Calculated properties

formula	symmetry	system	method	cubic forces at classical thermal displacements percent of harmonic	four phonon percent of heat carrying phonons scattering	tunnelling percent of conductivity
ordered BaTe₀.₅Se₀.₅	R3̄m	300 K	r2SCAN+rVV10	20	16	1